1. Tl₃OsBr₂Cl₆ (C2/m, No. 12): r2SCAN+rVV10 unit-cell volume (24 atoms) 713.3 Å³
2. B2 ZrCo: r²SCAN conventional cell volume 33.06 Å³, number of formula units Z 1
3. ZnSb2O6 (P42/mnm): r²SCAN cell volume (18 atoms) 203.8 Å³
4. RbAu₃Se₂ (P3̄m1, No. 164): HSE06 unit cell volume (Z = 1) 191.8 Å³
5. Mo2STe3 (C2/m): r2SCAN+rVV10 cell volume V 575.0 Å³, number of atoms in the cell 24
6. B20 CoSi (P213): SG4 unit-cell volume 84.34 Å³, number of formula units Z 4
7. Ga₄ScAlN₆ (Cm, No. 8): MACE-MPA-0 (machine-learned potential) volume of the conventional unit cell 286.4 Å³, number of atoms in the cell 24
8. PbMgSnSe₃ (Imm2, No. 44): HSE06 volume of the conventional unit cell (Z = 2) 310.9 Å³